r2SCAN+rVV10 gives Ge2As2Te5(0001) [P-3m1] grown on Bi2Te2Se(0001) [R-3m] a work of separation of 0.32 J/m² and a shortest distance across of 3.81 Å. r2SCAN+rVV10 gives SrTiN2(001) [P4/nmm] grown on CdS(100) [F-43m] a work of separation of 0.888 J/m², a shortest distance across of 2.23 Å and an interface dipole of -2.24 eV. r2SCAN+rVV10 gives ZrTe2(0001) [P-3m1] grown on TaN(10-10) [P-6m2] a work of separation of 0.380 J/m², a shortest distance across of 3.26 Å and a contact potential of -0.419 eV. r2SCAN+rVV10 gives Sm(0001) [P63/mmc] grown on BaTiO3(11-20) [R3m] (remark: this method failed a lab check: work of separation) a work of separation of 2.55 J/m². r2SCAN+rVV10 predicts that TmAu(110) [Pm-3m] grown on Pt3Te4(0001) [R-3m] has a work of separation of 1.74 J/m², a shortest distance across of 2.79 Å and a contact potential of -1.14 eV. r2SCAN+rVV10 gives CsCl(110) [Pm-3m] grown on BaSnO3(110) [Pm-3m] a work of separation of 0.842 J/m², a shortest distance across of 2.90 Å and an interface dipole of -1.73 eV. r2SCAN+rVV10 gives SnS(100) [Pnma] grown on Al4C3(0001) [R-3m] a work of separation of 0.54 J/m², a shortest distance across of 2.89 Å and an interface dipole of -0.04 eV. r2SCAN+rVV10 gives ZrSiO4(110) [I41/amd] grown on RbHoS2(10-14) [R-3m] a work of separation of 0.48 J/m², a shortest distance across of 2.42 Å and an interface dipole of 0.91 eV.